Formula, Space group, Functional, Result
Sn6Te3SeS2, "C2/m, No. 12", r2SCAN+rVV10, C44 46.7 GPa; C55 46.0 GPa; C66 29.9 GPa; C15 -16.0 GPa; C25 23.2 GPa; C35 3.4 GPa
KCe(SO4)2·H2O, P21/c, r2SCAN+U, C46 6.0 GPa